When Sn2GeO6 [P212121] is calculated with r2SCAN+rVV10, the unit cell volume is 393.5 Å³ and the number of formula units Z is 4.